## Tl₆WO₁₂ [R3̄, No. 148], on the lattice of Sc6WO12
DFT (PBEsol) results
lowest optical-branch frequency at the BZ center (negative for an imaginary mode): 70.00 1/cm

## barium hexafluoroplumbate(IV) [R3̄, No. 148], +2.25% shear strain between [1-100] and [0001]
r2SCAN meta-GGA results
lowest optical-branch frequency at the BZ center (negative for an imaginary mode): 89.39 1/cm
average high-frequency dielectric constant: 2.585
static refractive index n(0) averaged over directions: 1.608

## CoCu5 [P2/m]
EAM (force field) results
lowest optical-branch frequency at the BZ center (negative for an imaginary mode): 92.41 1/cm

## Ba₄Zn₂Bi₃P [Cm, No. 8]
DFT (PBEsol) results
lowest optical-branch frequency at the BZ center (negative for an imaginary mode): 33.36 1/cm

## NbAu₄ [I4/m, No. 87], -2.4% uniaxial strain along [001]
PET-OMat-S (machine-learned potential) results
lowest optical-branch frequency at the BZ center (negative for an imaginary mode): 68.49 1/cm

## Zr2VAuN [P4/mmm]
MACE-MPA-0 (machine-learned potential) results
lowest optical-branch frequency at the BZ center (negative for an imaginary mode): 73.52 1/cm

## V₂Au [C2/m, No. 12], -2.4% uniaxial strain along [001]
DFT (PBEsol) results
lowest optical-branch frequency at the BZ center (negative for an imaginary mode): 100.4 1/cm

## SrV2O6 [C2/m]
MACE-MPA-0 (machine-learned potential) results
lowest optical-branch frequency at the BZ center (negative for an imaginary mode): 73.69 1/cm

## Sn₂SiS₂Se₄ [P3m1, No. 156], at 3 GPa
r2SCAN+D3(BJ) results
lowest optical-branch frequency at the BZ center (negative for an imaginary mode): 27.92 1/cm

## LaPdPtGe₂ [I4̄m2, No. 119]
HSE06 hybrid DFT results
lowest optical-branch frequency at the BZ center (negative for an imaginary mode): 35.02 1/cm

## Hg₂Zn₃Se₄Te [R3m, No. 160], at 2 GPa
MACE-MPA-0 (machine-learned potential) results
lowest optical-branch frequency at the BZ center (negative for an imaginary mode): 14.60 1/cm

## InSnSb2 [Cmmm], on the lattice of AuSnSb2
HISS results
lowest optical-branch frequency at the BZ center (negative for an imaginary mode): -85.33 1/cm

## SrCaAg4S4 [C2/m], on the lattice of BaCaAg4S4
DFT (PBEsol) results
lowest optical-branch frequency at the BZ center (negative for an imaginary mode): 41.14 1/cm

## HfZr₂Rh₆Ga₃ [Immm, No. 71], at 7.5 GPa
r2SCAN meta-GGA results
lowest optical-branch frequency at the BZ center (negative for an imaginary mode): 104.1 1/cm

## RbK3Zn2As2H2 [Pm], -3.6% uniaxial strain along [001]
r2SCAN meta-GGA results
lowest optical-branch frequency at the BZ center (negative for an imaginary mode): 49.39 1/cm
average high-frequency dielectric constant: 5.231
static refractive index n(0) averaged over directions: 2.287

## BaRh2As2 [I4/mmm], on the lattice of BaRh2P2
HISS results
lowest optical-branch frequency at the BZ center (negative for an imaginary mode): 102.1 1/cm

## In₇N₂P₄As [R3m, No. 160], -2.25% uniaxial strain along [11-20]
DFT (PBEsol) results
lowest optical-branch frequency at the BZ center (negative for an imaginary mode): 26.62 1/cm

## In5CN4 [I4/m]
PET-OMAD-S (machine-learned potential) results
lowest optical-branch frequency at the BZ center (negative for an imaginary mode): 128.2 1/cm

## CuInSn [F4̄3m, No. 216]
DFT (PBEsol) results
lowest optical-branch frequency at the BZ center (negative for an imaginary mode): 121.8 1/cm

## Mg4Sn3GeAs8 [P1]
PET-OMAD-S (machine-learned potential) results
lowest optical-branch frequency at the BZ center (negative for an imaginary mode): 42.63 1/cm

## MgCu2SiSe4 [Pmn21], +4.5% shear strain between [010] and [100]
r2SCAN meta-GGA results
lowest optical-branch frequency at the BZ center (negative for an imaginary mode): 45.41 1/cm
average high-frequency dielectric constant: 7.066
static refractive index n(0) averaged over directions: 2.658

## zinc-blende aluminium antimonide, +2% uniaxial strain along [110]
r2SCAN meta-GGA results
lowest optical-branch frequency at the BZ center (negative for an imaginary mode): 309.4 1/cm
orientation-averaged phonon thermal conductivity at room temperature: 63.03 W/m-K
directionally averaged lattice thermal conductivity at room temperature without isotope scattering: 67.25 W/m-K
experiment: unstrained AlSb (cubic, F-43m): thermal conductivity = 0.57 W/(cm K) (300 K)

## Ta2AgPt5 [P4/mmm]
SevenNet-0 (machine-learned potential) results
lowest optical-branch frequency at the BZ center (negative for an imaginary mode): 46.70 1/cm

## NbRuAl₂ [P4/mmm, No. 123]
HSE06 hybrid DFT results
lowest optical-branch frequency at the BZ center (negative for an imaginary mode): 141.9 1/cm